According to PET-MAD-S 1.6+D3(BJ) (machine-learned potential), ScNbF$_8$ in Amm2, orthorhombic has a cell volume of 235.2 Å³ and a number of atoms in the cell of 20.